Compound & Symmetry & System & Functional & Result \\
\hline
RhRu$_2$ & C2/m & - & r2SCAN meta-GGA & color coordinate L* 88; a* coordinate in CIELAB color space -2; CIE b* -1; CIELAB chroma C* 2 \\
CaAu4Si2 & Cmmm & (010) surface, ending in 2 Au over Si & r2SCAN meta-GGA & outward relaxation of surface Au atoms relative to the slab center -0.18 Å \\
Li$_3$PS$_4$ & Pmn2$_1$ & (110) face, Li termination above S, Li and S, from the bulk band edges & r2SCAN meta-GGA & surface electron affinity (EA) 2.9 eV \\
SnHfS$_3$ & Pnma & - & r2SCAN+rVV10 and r2SCAN & strongest IR peak position 168 cm-1; infrared intensity I$_{IR}$ of the strongest IR-active phonon 1126 km/mol; total infrared intensity 2557 km/mol; highest polar LO phonon frequency 337 cm-1 \\